DFT results

compound; symmetry; case; method; remark; result
Si2WZr3; #42; -; DFT (PBEsol); -; resistivity at 300 K 35.0 μΩ cm
AlBBaF2O3; #190; holes; HSE06 + spin-orbit coupling; The holes are so heavy that they may hop rather than move in bands, which the calculation assumes; "highest power factor over relaxation time (300 K) 22 ×10¹⁰ W/(m K² s); highest power factor over relaxation time (600 K) 24 ×10¹⁰ W/(m K² s); highest power factor over relaxation time (900 K) 23 ×10¹⁰ W/(m K² s)"
non-crystalline WPtCoB (atomic ratio W:Pt:Co:B = 54:24:17:5); -; -; r2SCAN meta-GGA; "a learned potential made the glass; some cells are partly ordered"; density 17.7 g/cm³
NiSi(011)–Sb(0001) interface; -; -; r2SCAN+rVV10; -; "work of separation 1.14 J/m²; work of adhesion (at most twice the metal's surface energy) 0.60 J/m²; contact angle 0 degrees; spacing 1.83 Å"
Cu2PdSe4; #74; -; r2SCAN meta-GGA; -; "permittivity at 633 nm (ε1) -4.6; permittivity at 633 nm (ε2) 16"
Nb2Co3Ga2; R3m; -; r2SCAN meta-GGA; -; "log moment slope with log volume 3.38; hydrostatic bulk modulus 187 GPa"
GaN2Ni4Zn; #187; -; vdW-DF-cx; -; density of states within about 0.2 eV of the Fermi level 0.756 states/eV per atom
Cr3Ga on top of diamond(110); -; -; r2SCAN with HSE06 band edges; this method failed its lab check; "electron barrier 4.17 eV; hole barrier 1.13 eV"